We ran r2SCAN+rVV10 on F substituting for O (site 5 of 5) in Li4TeO5 [P-1] (1 in 20) and found that its energy of substitution is -0.1 eV. When Hf substituting for La in LaZnSbS [R-3m] (1 in 8) is calculated with PBEsol, the energy of substitution is 2.3 eV. When Li substituting for Ga in wurtzite GaAs [P63mc] (1 in 18) is calculated with MACE-MPA-0 (machine-learned potential), the energy of substitution is 0.5 eV. When Fe substituting for Ni in ZrNi2Si2 [I4/mmm] (1 in 10) is calculated with r²SCAN, the energy of substitution is 1.0 eV. When Ga replacing Si in lanthanum gold silicide (LaAu6Si2) [P4/mmm] (site fraction 1/8) is calculated with PBEsol, the energy of substitution is 0.0 eV. When Mo substituting for Nb in Nb2GaC MAX phase [P63/mmc] (1 in 16) is calculated with PBEsol, the energy of substitution is 0.8 eV. We ran r2SCAN+D3(BJ)-ATM on Cl substituting for Se in ScAuSnS2Se [Cmcm] (1 in 6) (remark: doubtful) and found that its energy of substitution is -0.6 eV. We ran PET-MAD-S 1.6 (machine-learned potential) on Lu replacing Zr in potassium lead zirconium telluride (K2PbZrTe4) [P2/m] (site fraction 1/4) and found that its energy of substitution is -1.1 eV. When Al replacing Te in TeSe2 [C2] (site fraction 1/8) is calculated with r2SCAN+D3(BJ), the energy of substitution is -1.3 eV. When Cl replacing N in tantalum molybdenum nitride (TaMoN) [P4/nmm] (site fraction 1/8) is calculated with PBEsol, the energy of substitution is 5.4 eV. We ran PBEsol on P replacing Bi in tetragonal scheelite bismuth orthovanadate (site fraction 1/4) and found that its energy of substitution is 0.8 eV. When Sc replacing Ca in calcia (site fraction 1/16) is calculated with HSE06 (remark: doubtful: it includes the strain energy of another functional's geometry), the energy of substitution is 0.8 eV.